DFT results

We ran B3LYP on lithium gadolinium fluoride (No. 88) and found that its unit cell volume (24 atoms) is 306.0 Å³.